Computed values

cubic AlPtCuTi (F-43m); PBEsol; formation energy: -0.72 eV per atom
monoclinic CaBa<sub>5</sub>Te<sub>6</sub> (C2/m); r2SCAN+rVV10; formation energy: -2.06 eV per atom
Mg<sub>0.875</sub>Ag<sub>0.125</sub>Te (P6<sub>3</sub>mc), substitutionally disordered alloy; r2SCAN+rVV10; formation energy: -0.85 eV per atom
triclinic Hf<sub>7</sub>CeO<sub>16</sub> (P1); r2SCAN; formation energy: -3.75 eV per atom
monoclinic NpRb<sub>2</sub>F<sub>7</sub> (C2/c); r2SCAN+U; formation energy: -3.42 eV per atom
cubic PdZrCa<sub>2</sub>O<sub>6</sub> (Fm-3m); HSE06; formation energy: -2.37 eV per atom
rock-salt LaSe (Fm-3m); r2SCAN+rVV10; formation energy: -2.27 eV per atom; vs experimental value: formation enthalpy = -398.5 kJ/mol (298 K)
orthorhombic ordered Hg<sub>0.5</sub>Cd<sub>0.5</sub>Se<sub>0.5</sub>Te<sub>0.5</sub> (Fmm2); PBEsol; formation energy: -0.31 eV per atom
Ca2MgRh2Sn3 (Cm); r2SCAN; formation energy: -0.67 eV per atom
rhombohedral Al<sub>2</sub>Ca<sub>5</sub> (R-3m); r2SCAN; formation energy: -0.16 eV per atom
cubic In<sub>3</sub>FeO<sub>6</sub> (Ia-3); r2SCAN+U; formation energy: -1.84 eV per atom
Cs3TbF6 (Fm-3m); r2SCAN; formation energy: -3.53 eV per atom
monoclinic KRbTe<sub>5</sub> (Cm); PBEsol; formation energy: -0.51 eV per atom
LiGeF3 (R3m); PBEsol; formation energy: -2.45 eV per atom
Al<sub>2</sub>MgO<sub>4</sub> spinel (Fd-3m); r2SCAN; formation energy: -3.25 eV per atom; vs experimental value: formation enthalpy = -2300.3 kJ/mol (spinel, 298 K, internally consistent dataset, optimised value)
monoclinic La<sub>2</sub>(HPO<sub>3</sub>)<sub>3</sub>·H<sub>2</sub>O (C2/c); r2SCAN; formation energy: -2.27 eV per atom